When CaC4O4 (space group I41/amd) is calculated with r2SCAN+rVV10, the magnetic moment per atom is 0.00 μ_B/atom.